formula & symmetry & theory & resistivity at 300 K [μΩ cm] \\
\hline
Sc$_3$Sb$_2$Te & Immm & DFT (r2SCAN) & 21.0 \\